Formula & Symmetry & System & Functional & Remark & Result \\
\hline
Cu2CdGeSeS3 & #8 & negative charge carriers (e⁻) & HSE06 + spin-orbit coupling & - & highest power factor normalised by the relaxation time at 300 K 1.6 ×10¹⁰ W/(m K² s); highest power factor normalised by the relaxation time at 600 K 6.7 ×10¹⁰ W/(m K² s); highest power factor normalised by the relaxation time at 900 K 15 ×10¹⁰ W/(m K² s) \\
platinum(II) sulfate (PtSO4) & #84 & holes & HSE06 + spin-orbit coupling & - & highest power factor normalised by the relaxation time at 300 K 13 ×10¹⁰ W/(m K² s); highest power factor normalised by the relaxation time at 600 K 22 ×10¹⁰ W/(m K² s); highest power factor normalised by the relaxation time at 900 K 23 ×10¹⁰ W/(m K² s) \\
CdIn2GeAs4 & #121 & holes & HSE06 + spin-orbit coupling & - & (S²σ/τ)_max at T = 300 K subject to abs(S) ≥ 100 μV/K 5.5 ×10¹⁰ W/(m K² s); (S²σ/τ)_max at T = 600 K subject to abs(S) ≥ 100 μV/K 24 ×10¹⁰ W/(m K² s) \\
BeCdSn2As4 & I-42m & holes & HSE06 + spin-orbit coupling & - & highest power factor normalised by the relaxation time at 300 K 8.1 ×10¹⁰ W/(m K² s); highest power factor normalised by the relaxation time at 600 K 28 ×10¹⁰ W/(m K² s); highest power factor normalised by the relaxation time at 900 K 53 ×10¹⁰ W/(m K² s) \\
Ag3SbS4 & #31 & holes & r2SCAN + spin-orbit coupling & The undoped crystal's own electrons and holes change the coefficient by 10 μV/K or more up to 10¹⁸ per cm³ at 600 K and up to 10¹⁹ at 900 K, and the second set's often at heavier doping and lower temperature too. Those values, of which some even have their sign reversed, hang on the gap, and on giving electrons and holes the same relaxation time. r2SCAN usually makes a gap too narrow. HSE06 gives these bands a gap of 1.20 eV & (S²σ/τ)_max at T = 300 K subject to abs(S) ≥ 100 μV/K 9.0 ×10¹⁰ W/(m K² s) \\
BiInTe2 & #160 & negative charge carriers (e⁻) & r2SCAN + spin-orbit coupling & The undoped crystal's own electrons and holes change the coefficient by 10 μV/K or more up to 10²⁰ per cm³ at 300 K, up to 10²⁰ at 600 K and up to 10²⁰ at 900 K, and the second set's often at heavier doping and lower temperature too. Those values, of which some even have their sign reversed, hang on the overlap, and on giving electrons and holes the same relaxation time. r2SCAN can close a real gap. HSE06 gives these bands no gap & highest power factor normalised by the relaxation time at 300 K 17 ×10¹⁰ W/(m K² s); highest power factor normalised by the relaxation time at 600 K 54 ×10¹⁰ W/(m K² s); highest power factor normalised by the relaxation time at 900 K 80 ×10¹⁰ W/(m K² s) \\
epsilon-bismuth oxide & - & holes & r2SCAN + spin-orbit coupling & - & highest power factor normalised by the relaxation time at 300 K 6.3 ×10¹⁰ W/(m K² s); highest power factor normalised by the relaxation time at 600 K 15 ×10¹⁰ W/(m K² s); highest power factor normalised by the relaxation time at 900 K 20 ×10¹⁰ W/(m K² s) \\
Sn2Sb2Te4S & P-3m1 & holes & r2SCAN + spin-orbit coupling & The undoped crystal's own electrons and holes change the coefficient by 10 μV/K or more up to 10¹⁸ per cm³ at 300 K, up to 10¹⁹ at 600 K and up to 10²⁰ at 900 K, and the second set's often at heavier doping and lower temperature too. Those values hang on the gap, and on giving electrons and holes the same relaxation time. r2SCAN usually makes a gap too narrow. HSE06 gives these bands a gap of 0.11 eV & highest power factor normalised by the relaxation time at 300 K 18 ×10¹⁰ W/(m K² s) \\